Computed values

Crystal; Space group; Method; Result
cubic KLaZr₂O₆; Fm3̄m, No. 225; LDA+U; "conventional cell volume 545.9 Å³; number of formula units Z 4; volume per atom 13.65 Å³"
monoclinic MnV₅O₁₂; C2/m, No. 12; r2SCAN+U; "conventional cell volume 836.6 Å³; number of atoms in the cell 72"
NiFe2S2; C2; r2SCAN+rVV10; "conventional cell volume 143.5 Å³; number of atoms in the cell 10"
TlSeO2F; P21/m; DFT-r2SCAN; conventional cell volume (Z = 2) 196.4 Å³